First-principles data

1. VRuGa intermetallic (I4mm, #107): PBEsol volume of the conventional unit cell (Z = 2) 79.88 Å³
2. Ca2BC2N2(CN) (P1): r2SCAN+rVV10 unit-cell volume 274.5 Å³, number of formula units Z 2
3. PdPt9Ga2 (P4/mmm): r2SCAN volume of the unit cell 180.2 Å³, number of formula units Z 1
4. rocksalt cadmium sulfide (Fm-3m, #225): r2SCANh unit-cell volume 162.0 Å³, number of atoms in the cell 8
5. cubic lithium bismuthide (Fm-3m, #225): PBE conventional cell volume 304.8 Å³, number of atoms in the cell 16
6. Tl2HgSnTe4 (thallium mercury tin telluride) (I-42m, #121): r2SCAN unit cell volume (16 atoms) 542.6 Å³
7. RbNa2HSe2 (I4mm, #107): PBE volume of the unit cell (Z = 2) 324.6 Å³, volume per atom 27.05 Å³
8. La3AlO (lanthanum aluminum oxide) (P4/mmm, #123): PBEsol unit cell volume 119.1 Å³, number of atoms in the cell 5
9. V3Cr6Mo3Ge4 (vanadium chromium molybdenum germanide) (P1, #1): PBEsol cell volume (16 atoms) 204.1 Å³, volume per atom 12.76 Å³
10. ScHfP2 (scandium hafnium phosphide) (R-3m, #166): N12 unit cell volume (hexagonal axes, 12 atoms) 203.2 Å³, volume per atom 16.94 Å³
11. K2TcI4Br2 (C2/m, #12): r2SCAN+rVV10 unit cell volume 636.5 Å³, number of atoms in the cell 18
12. Ca2PdPt3Ga4 (P-4m2): r2SCAN cell volume (Z = 1) 186.6 Å³
13. K5BaSrSb3 (potassium barium strontium antimonide) (I-4m2, #119): PBEsol conventional cell volume (Z = 2) 836.5 Å³, volume per atom 41.83 Å³
14. WO3 (P4/nmm): PBE cell volume V (8 atoms) 114.8 Å³, volume per atom 14.35 Å³
15. Sr2Ba3CdPb2Te8 (C2/m, #12): r2SCAN volume of the unit cell (Z = 2) 1229 Å³
16. CaZrAs2O8 (C2/m, #12): r2SCAN cell volume (Z = 2) 341.2 Å³
17. SiC (Cmmm): PBE+D3(BJ) cell volume V (8 atoms) 114.7 Å³
18. antimony oxychloride (R-3, #148): r2SCAN+rVV10 unit cell volume (hexagonal axes, Z = 36) 2583 Å³
19. WCo6Ga intermetallic (Fm-3m, #225): r2SCAN volume of the conventional unit cell 369.0 Å³, number of atoms in the cell 32
20. Li2ThPt3 (P6/mmm): r2SCAN conventional cell volume (Z = 1) 98.46 Å³
21. InGa2SbAs2 (P3m1, #156): PBE volume of the conventional unit cell 166.9 Å³, number of formula units Z 1
22. Pt6MgAl (Fm-3m): WC volume of the unit cell 475.5 Å³, number of atoms in the cell 32
23. La3YRu2 intermetallic (C2/m, #12): r2SCAN cell volume V 691.0 Å³, number of atoms in the cell 24, volume per atom 28.79 Å³
24. SnZn2CdO4 (tin zinc cadmium oxide) (Pm, #6): PBEsol cell volume V 109.8 Å³, number of formula units Z 1